KCo₂ScS₄ in P3̄m1, trigonal by r2SCAN+rVV10 -> formation energy -1.21 eV/atom
SrAu₂O₂ in I4₁/amd, tetragonal by r2SCAN meta-GGA -> formation energy -1.23 eV/atom
Lu₃InO₆ in R3, rhombohedral by r2SCAN+U -> formation energy -3.40 eV/atom
Ta₄FeNiB₄ in P4/mnc, tetragonal by r2SCAN meta-GGA -> formation energy -0.69 eV/atom
TiNb₂Mo in F4̄3m, cubic by r2SCAN meta-GGA -> formation energy 0.00 eV/atom
UCo₂B₂ in I4/mmm, tetragonal by r2SCAN meta-GGA -> formation energy -0.37 eV/atom
Pb₃InS₃Br in P3m1, trigonal by r2SCAN meta-GGA -> formation energy -0.67 eV/atom
LiMoO3 in Imm2 by r2SCAN meta-GGA -> formation energy -2.18 eV/atom
HgNbS2 in P-6m2 by r2SCAN meta-GGA -> formation energy -0.91 eV/atom
SbBr2Cl in Pnma by r2SCAN+rVV10 -> formation energy -0.81 eV/atom
Li₂HgCl₄ in I4̄2m, tetragonal by DFT (PBEsol) -> formation energy -1.33 eV/atom
Ba2Mg3MnSb4 in P3m1 by r2SCAN+rVV10 -> formation energy -0.88 eV/atom
ThReBN in P4/nmm, tetragonal by r2SCAN meta-GGA -> formation energy -0.98 eV/atom
LiNbF₆ in R3̄, rhombohedral by r2SCAN+D4 -> formation energy -3.40 eV/atom
NaCl-type LuBi by r2SCAN meta-GGA -> formation energy -0.91 eV/atom
BaCu₂Ge₂ in C2/m, monoclinic by r2SCAN meta-GGA -> formation energy -0.34 eV/atom
ScAlB₄ in P6/mmm, hexagonal by DFT (PBEsol) -> formation energy -0.48 eV/atom
PtTl₂Se in I4/mcm, tetragonal by r2SCAN+rVV10 -> formation energy 0.04 eV/atom
TlFe₂S₃ in Cmcm, orthorhombic by r2SCAN meta-GGA -> formation energy -0.59 eV/atom
SrZn₄ in I4/mmm, tetragonal by r2SCAN meta-GGA -> formation energy -0.24 eV/atom
CsRhP in P6₃/mmc, hexagonal by r2SCAN+rVV10 -> formation energy -0.42 eV/atom
NaMg14V in P-6m2 by DFT (PBEsol) -> formation energy 0.12 eV/atom
Na₅FeO₄ in Pmmn, orthorhombic by r2SCAN meta-GGA -> formation energy -1.58 eV/atom
Pt2MnAl in Fm-3m by r2SCAN meta-GGA -> formation energy -0.86 eV/atom
Mn2Fe8Co7B2 in Cmmm by DFT (PBE) -> formation energy -0.13 eV/atom
Janus PtSSe in P3m1, sheet, 1 layer by PET-OMat-S (machine-learned potential) (remark: doubtful: it includes the strain energy of another functional's geometry) -> formation energy -0.37 eV/atom
V₃O₇ in P6₃/m, hexagonal by PBE+U -> formation energy -2.35 eV/atom; vs measured: V3O7 (C2/c): formation enthalpy -2327.9 kJ/mol (298 K)
CsTlPo₄ in P4/mmm, tetragonal by DFT (PBE) -> formation energy -0.33 eV/atom
ScCuS₂ in P3m1, trigonal by DFT-LDA -> formation energy -1.46 eV/atom
Na(ClO₄)He₄ in F4̄3m, cubic by PBE0 -> formation energy -0.29 eV/atom
TaVN₂ in P6̄m2, hexagonal by optB86b-vdW -> formation energy -1.24 eV/atom
BaPt₂O₄ in C2/m, monoclinic by r2SCAN+rVV10 -> formation energy -1.36 eV/atom